Simulation summary

1. SnHgAg$_{2}$Se$_{4}$ in I$\bar{4}$2m: MACE-MPA-0 (machine-learned potential) cell volume V (16 atoms) 468.7 Å³, volume per atom 29.29 Å³
2. Ti$_{4}$GaGe$_{2}$SbO$_{16}$ in Pmma: r2SCAN+rVV10 cell volume V 490.1 Å³, number of atoms in the cell 48
3. NaMg2AlSe3S in Cm: HSE06 cell volume V (Z = 2) 406.2 Å³, volume per atom 25.39 Å³
4. VBi$_{2}$Te$_{5}$ in R$\bar{3}$m: r2SCAN+rVV10 cell volume V (hexagonal axes) 759.1 Å³, number of formula units Z 3, volume per atom 31.63 Å³
5. BaSrTi2O6 in P4/mmm: r2SCAN cell volume V (10 atoms) 123.8 Å³
6. BaCaZr2O6 in Imm2: r2SCAN cell volume V 279.6 Å³, number of formula units Z 2
7. Mn$_{5}$CrTi$_{2}$B$_{2}$ in P4/mbm: r2SCAN cell volume V 226.6 Å³, number of formula units Z 2
8. Zn$_{4}$Se$_{3}$S in P$\bar{4}$3m: PBEsol+D3(BJ) cell volume V 166.6 Å³, number of formula units Z 1, volume per atom 20.83 Å³
9. NiPtFe$_{2}$ in Cmmm: PBE cell volume V (8 atoms) 102.1 Å³
10. Cr$_{2}$S$_{2}$ICl in Pmm2: r2SCAN+rVV10 cell volume V (6 atoms) 136.7 Å³
11. SnSi in F-43m: GFN1-xTB (tight binding) cell volume V (8 atoms) 219.6 Å³
12. In2GaAsSb2 in P3m1: r2SCAN cell volume V (Z = 1) 185.3 Å³, volume per atom 30.88 Å³
13. CuInSn2 in P-6m2: MACE-MPA-0 (machine-learned potential) cell volume V (8 atoms) 195.5 Å³, volume per atom 24.44 Å³
14. lanthanum sulfide (La$_{2}$S$_{3}$) in I$\bar{4}$2d: r2SCAN+rVV10 cell volume V (80 atoms) 1994 Å³
15. Au$_{3}$Nb$_{4}$ in P6/mmm: PBEsol cell volume V (Z = 1) 122.1 Å³
16. Co$_{4}$Hf$_{3}$MgSb$_{4}$ in P$\bar{4}$3m: r2SCAN cell volume V 220.8 Å³, number of atoms in the cell 12
17. Ga$_{2}$Cr$_{5}$C$_{3}$ in R$\bar{3}$m: SG4 cell volume V (hexagonal axes) 308.2 Å³, number of atoms in the cell 30
18. TiSnS4 in I-4: mBEEF cell volume V (12 atoms) 343.6 Å³, volume per atom 28.64 Å³
19. Y2SSe2 in R3m: r2SCAN+rVV10 cell volume V (hexagonal axes, Z = 3) 411.1 Å³, volume per atom 27.41 Å³
20. Ge2SSe in Pmn21: vdW-DF cell volume V 215.2 Å³, number of formula units Z 2
21. CoY$_{7}$I$_{12}$ in R$\bar{3}$: r2SCAN+rVV10 cell volume V (hexagonal axes) 2180 Å³, number of atoms in the cell 60
22. Ge$_{2}$Te in Cmcm: rVV10 cell volume V 352.7 Å³, number of atoms in the cell 12, volume per atom 29.39 Å³
23. CaCu2S2 in P-3m1: PBEsol cell volume V (Z = 1) 82.56 Å³
24. SrCa$_{2}$I$_{6}$ in P$\bar{6}$2m: WC cell volume V (9 atoms) 312.5 Å³
25. In$_{2}$WZr$_{3}$C$_{2}$ in P3m1: r2SCAN cell volume V 138.0 Å³, number of atoms in the cell 8, volume per atom 17.25 Å³
26. Ga$_{3}$ScN$_{4}$ in P$\bar{6}$m2: GFN1-xTB (tight binding) (remark: doubtful: it relaxed to a cell whose proportions differ from the given one's by over 8%) cell volume V 93.97 Å³, number of formula units Z 1, volume per atom 11.75 Å³
27. CrPtPbO$_{6}$ in P$\bar{3}$1c: r2SCAN cell volume V (Z = 2) 208.3 Å³
28. Bi$_{2}$PbS$_{4}$ in R$\bar{3}$m: r2SCAN cell volume V (hexagonal axes, Z = 6) 1137 Å³
29. AuPd in R$\bar{3}$m: PBEsol cell volume V (hexagonal axes) 94.36 Å³, number of atoms in the cell 6, volume per atom 15.73 Å³
30. ZrNi$_{2}$Sb in P6$_{3}$/mmc: PBE cell volume V 129.2 Å³, number of formula units Z 2, volume per atom 16.15 Å³
31. MoMg$_{3}$P$_{4}$ in Pmn2$_{1}$: PBEsol cell volume V 374.2 Å³, number of atoms in the cell 16
32. Al$_{2}$GaInN$_{4}$ in P3m1: SevenNet-0 (machine-learned potential) cell volume V 195.5 Å³, number of atoms in the cell 16